Calculated properties

Compound & Functional & Unit cell volume [Å³] & Number of atoms in the cell \\
\hline
rock-salt KI & WC & 348.7 & 8 \\